Computed values

Ho2SbO2 [#139]
functional: DFT (r2SCAN)
reflectance dip wavelength: 500 nm
dip reflectivity R_dip: 8 %

Zn5MgTe6 [#156], +1.6% biaxial strain in the (10-10) plane
functional: DFT (r2SCAN)
lowest Γ-point phonon frequency excluding acoustic modes (imaginary reported as negative): 24.06 1/cm
⟨ε∞⟩: 7.285
isotropically averaged refractive index n(λ → ∞): 2.699

ScCl4 [#12]
functional: r2SCAN+rVV10
mean atoms-in-molecules (AIM) charge on Sc: 2.01 e
mean atoms-in-molecules (AIM) charge on Cl: -0.50 e

PdMgSc [#189]
functional: DFT (r2SCAN)
interband imaginary permittivity ε″ at 0.5 eV: 112
interband imaginary permittivity ε″ at 0.75 eV: 61
interband imaginary permittivity ε″ at 1 eV: 31
interband imaginary permittivity ε″ at 1.25 eV: 22
interband imaginary permittivity ε″ at 1.5 eV: 23
interband imaginary permittivity ε″ at 2 eV: 12

PdCaSeO6 [#149]
functional: DFT (r2SCAN)
electron polaron coupling constant α: 3.23
binding energy of the electron polaron: 199 meV
m*_pol (electron): 6.3 mₑ
hole Fröhlich coupling constant: 3.60
h⁺ polaron binding energy: 228 meV
effective mass of the hole polaron: 11 mₑ

Nd2O2Te (neodymium oxytelluride) [#139], electrons
functional: hybrid DFT (HSE06)
thermoelectric power at 300 K and a carrier density of 1e+18 cm⁻³: -705 μV K⁻¹
thermoelectric power at 300 K and a carrier density of 1e+19 cm⁻³: -507 μV K⁻¹
thermoelectric power at 300 K and a carrier density of 1e+20 cm⁻³: -307 μV K⁻¹
thermoelectric power at 300 K and a carrier density of 1e+21 cm⁻³: -99 μV K⁻¹

TiHfSSe2Te [#6], +6.75% shear strain between [001] and [010]
functional: rev-vdW-DF2
computed energy band gap: 0.00 eV

FePdPtCu [I-4m2]
functional: DFT (r2SCAN)
magnitude of the spin contribution to the iron magnetic moment in the presence of SOC: 3.44 μ_B
magnitude of the spin contribution to the palladium magnetic moment in the presence of SOC: 0.30 μ_B
magnitude of the spin contribution to the platinum magnetic moment in the presence of SOC: 0.36 μ_B
spin contribution to the total magnetic moment with SOC: 4.01 μB per formula unit

CuTi3O [#63]
functional: DFT (r2SCAN)
mean Ti Bader volume: 11.6 Å3
mean Cu Bader volume: 20.3 Å3
mean O Bader volume: 9.8 Å3

cubic BTO [#221], at 12 GPa
functional: TPSS
computed energy band gap: 2.12 eV
experiment: BaTiO3 (Pm-3m) at ambient pressure: band gap = 3.41 eV (thermal gap from high-temperature equilibrium conductivity (above 600 C), conductivity minimum vs PO2)

RuMnGe [#189]
functional: DFT (r2SCAN)
lightness (L*): 77
a*: 0.00
yellowness (b*): -4
CIELAB chroma C*: 4

Rh4Ru [#12], neutral Ru-on-Rh antisite, 30-atom cell, Rh-rich
functional: hybrid DFT (HSE06)
remark: doubtful: it includes the strain energy of another functional's geometry
formation enthalpy: -0.06 eV

Er2Mg [I4/mmm]
functional: DFT (r2SCAN)
mean atoms-in-molecules (AIM) charge on Er: 0.34 e
mean atoms-in-molecules (AIM) charge on Mg: -0.54 e

Zn2Ba2P3 [#12], at 300 K
functional: r2SCAN+rVV10
median group velocity vg of the heat carriers in the most thermally resistive direction: 1.7 km s⁻¹
median relaxation time τ of the heat carriers in the most thermally resistive direction: 7.1 ps

(101) α-Al2BaGe2 surface, Ba (out of BaAl) termination above Al
functional: DFT (r2SCAN)
work function φ: 2.57 eV

Pd3S2 [#155]
functional: DFT (r2SCAN)
interband imaginary permittivity ε″ at 3 eV: 7.0
interband imaginary permittivity ε″ at 5 eV: 4.0

PdCu2AgCl6 [#2]
functional: r2SCAN+U+rVV10
plasma frequency: 1.33 eV
rms band velocity at the Fermi level: 2.29 ×10⁵ m/s
ρλ: 70.4 ×10⁻¹⁶ Ω m²
plasma frequency along the direction where it is lowest: 1.18 eV
max. plasma freq.: 1.44 eV
product of resistivity and electron mean free path along the most favourable axis: 59.1 ×10⁻¹⁶ Ω m²

InScTe3 [#36], vacant Sc site
functional: hybrid DFT (HSE06)
remark: further charges may be stable
(-1/-2) thermodynamic transition level above the valence band edge: 0.50 eV
(-1/-2) thermodynamic transition level below the conduction band edge: 0.66 eV

Pt6CrNb [#123]
functional: DFT (r2SCAN)
magnetic moment at the Nb site: 0.10 μ_B
magnetic moment at the Cr site: 3.45 μ_B

Fe9O14 [P21/c], double counting: following, bands: pbesol, kelvin: 600
functional: PBEsol+DMFT at 600 K, paramagnetic
paramagnetic DFT+DMFT gap: 0.7 eV
largest long-time local moment (z component, paramagnetic DMFT): 4.71 μ_B
highest DMFT-calculated instantaneous local moment along the quantization axis: 4.73 μ_B

V3CrZn2O8 [#148]
functional: r2SCAN+U
energy above the convex hull: 2 meV atom⁻¹
crystal density: 5.21 g cm⁻³

Ta2GaC MAX phase [P63/mmc]
functional: DFT (r2SCAN)
real part of the dielectric constant at a wavelength of 633 nm: 4.7
imaginary part of the dielectric function at 633 nm: 16

ordered CdTe0.5Se0.5 [#156]
functional: r2SCAN with spin–orbit coupling
remark: The undoped crystal's own electrons and holes change the coefficient by 10 μV/K or more up to 10¹⁸ per cm³ at 600 K and up to 10¹⁹ at 900 K, and the second set's often at heavier doping and lower temperature too. Those values, of which some even have their sign reversed, hang on the gap, and on giving electrons and holes the same relaxation time. r2SCAN usually makes a gap too narrow. HSE06 gives these bands a gap of 0.78 eV
thermopower S (undoped, a direction, 300 K): -272 μV K⁻¹
thermopower S (undoped, a direction, 600 K): -164 μV K⁻¹
thermopower S (undoped, a direction, 900 K): -123 μV K⁻¹
c-axis Seebeck coefficient αc (undoped, T = 300 K): -778 μV K⁻¹
c-axis Seebeck coefficient αc (undoped, T = 600 K): -434 μV K⁻¹
c-axis Seebeck coefficient αc (undoped, T = 900 K): -318 μV K⁻¹

MgZnSn2As4 [I-4], (101) surface, ending in half a plane of As over Mg, from the bulk band edges
functional: hybrid DFT (HSE06)
surface electron affinity χ: 3.72 eV